Calculated properties

ordered Hg0.75Zn0.25S (P-43m), (110)-oriented surface, terminated by half a plane of Hg over S
functional: r2SCAN+rVV10
E_surf: 0.54 J/m^2

Li3 O4 Ta1 (C2/m), (001)-oriented surface
functional: PBEsol
E_surf: 0.90 J/m^2

As1 Bi2 S1 (R-3m), (0001)-oriented surface
functional: r2SCAN+rVV10
E_surf: 0.30 J/m^2

Sb1 Y1 Zr1 (I4/mmm), (101)-oriented surface, terminated by half a plane of Zr over Y
functional: r2SCAN+rVV10
E_surf: 1.66 J/m^2

Ni2 P2 Yb1 (I4/mmm), (100)-oriented surface, thickness t = 11.5 Å
functional: HISS
remark: doubtful: it includes the strain energy of another functional's geometry
E_surf: 1.37 J/m^2

Dy1 O4 Ta1 (P2/c), (010)-oriented surface
functional: r2SCAN
E_surf: 0.85 J/m^2

Ca1 O4 Rb2 Si1 (I-4), (101)-oriented surface
functional: r2SCAN
remark: perhaps lowered by a distortion
E_surf: 0.61 J/m^2

As1 Er1 Te1 (Pnma), (101)-oriented surface, terminated by ErTe over Te
functional: r2SCAN
E_surf: 0.67 J/m^2

chalcopyrite BeGeAs2, (110)-oriented surface
functional: r2SCAN+rVV10
E_surf: 1.07 J/m^2

Au1 B1 Mn1 (Cmcm), (150)-oriented surface
functional: r2SCAN
E_surf: 1.31 J/m^2

La1 N2 Y1 (P4/mmm), (110)-oriented surface
functional: r2SCAN
E_surf: 0.67 J/m^2

B4 C1 Zr3 (R-3m), (10-14)-oriented surface
functional: r2SCAN
E_surf: 3.17 J/m^2

Hf3TiPd2 (P4mm), (110) surface, 9.1 Å film
functional: r2SCAN+SOC
remark: doubtful: it includes the strain energy of another functional's geometry
E_surf: 2.00 J/m^2

Al1 Cu1 La2 O6 (R32), (01-18)-oriented surface
functional: r2SCAN
E_surf: 1.38 J/m^2

Ir1 Rh1 Si2 Zn4 (P-6m2), (11-20)-oriented surface, thickness t = 8.1 Å
functional: r2SCAN+SOC
remark: doubtful: it includes the strain energy of another functional's geometry
E_surf: 1.52 J/m^2

ordered In0.5Al0.5Sb (P-4m2), (100)-oriented surface
functional: r2SCAN+rVV10
E_surf: 0.65 J/m^2